{"formula": "Ir2NiCuAl2", "sg": "P4mm", "xc": "DFT-r2SCAN", "lattice constant a [Å]": 2.970, "lattice constant c [Å]": 17.28, "density [g/cm³]": 12.22, "mean distance to the nearest neighbour [Å]": 2.519, "shortest distance from Ni to its first shell of neighbours [Å]": 2.455, "longest distance from Ni to its first shell of neighbours [Å]": 2.970}
{"formula": "Dy3Na4Se8Tm", "sg": "R-3m, rhombohedral", "xc": "r2SCAN+rVV10", "remark": "4f levels left out", "computed band gap [eV]": 2.17}
{"formula": "CoGaU (10-10)", "sg": "P-62m, hexagonal", "case": "terminated by half a layer of CoGaU over Ga", "xc": "DFT-r2SCAN", "tensile surface stress averaged over directions [N/m]": 1.0}
{"formula": "B6Co21Mn2 (110)", "sg": "Fm-3m, cubic", "case": "terminated by Co over 4 Co and, on the other side, terminated by Mn2Co7B2 over Co", "xc": "DFT-r2SCAN", "mean surface energy [J/m²]": 2.55, "mean tensile surface stress averaged over directions [N/m]": 1.9}
{"formula": "BrCl3NaRbTl2", "sg": "Pm, monoclinic", "xc": "DFT-r2SCAN", "remark": "doubtful", "hole mass (harmonic mean over directions) [m_e]": 1.305}
{"formula": "Ag6InMg", "sg": "Amm2, orthorhombic", "xc": "DFT-r2SCAN", "bulk modulus [GPa]": 91}
{"formula": "Ta3Se4S2", "sg": "P3m1", "xc": "r2SCAN+rVV10", "computed band gap with spin-orbit coupling [eV]": 0.00}
{"formula": "MnRuSnTa", "sg": "F-43m, cubic", "xc": "DFT-r2SCAN", "elastic constant (C11) [GPa]": 397, "elastic constant (C12) [GPa]": 156, "elastic constant (C44) [GPa]": 129}
{"formula": "O12Rb2W3Zr", "sg": "R-3m, rhombohedral", "xc": "DFT-r2SCAN", "hole mass (in the ab plane) [m_e]": 4.7, "hole mass (along c) [m_e]": 1.6}
{"formula": "BMnO4Sr", "sg": "Pnma, orthorhombic", "xc": "DFT-HSE06", "sizes of the largest moments within atomic spheres (Mn) [μB]": 3.28}
{"formula": "Mg3BeAl8O16", "sg": "P63mc", "xc": "DFT-r2SCAN", "electron density of states mass [m_e]": 0.41, "effective density of conduction states at 300 K [per cm³]": 6.6e+18, "distance to the next conduction band [eV]": 0.36, "hole mass [m_e]": 6.6, "hole density of states mass [m_e]": 13, "effective density of valence states at 300 K [per cm³]": 1.1e+21}
{"formula": "LiPbRhTi", "sg": "F-43m, cubic", "xc": "DFT-PBEsol", "Poisson's ratio (Hill average)": 0.334, "longitudinal speed of sound in a polycrystal [km/s]": 4.483, "transverse speed of sound in a polycrystal [km/s]": 2.240, "elastic Debye temperature [K]": 298.4}